{"formula": "WMoO6", "sg": "P3m1", "xc": "PET-OMAD-S (machine-learned potential)", "cell volume V (24 atoms) [Å³]": 336.7}
{"formula": "PtCu2P2", "sg": "P-3m1, #164", "xc": "r2SCAN+rVV10", "unit cell volume (5 atoms) [Å³]": 71.00, "volume per atom [Å³]": 14.20}
{"formula": "MnRuCoSn", "sg": "F-43m, #216", "xc": "MACE-MPA-0 (machine-learned potential)", "cell volume V (Z = 4) [Å³]": 232.2}
{"formula": "Ni3Si2Ge2", "sg": "Cm, #8", "xc": "PET-OMat-S (machine-learned potential)", "volume of the conventional unit cell [Å³]": 194.3, "number of atoms in the cell": 14}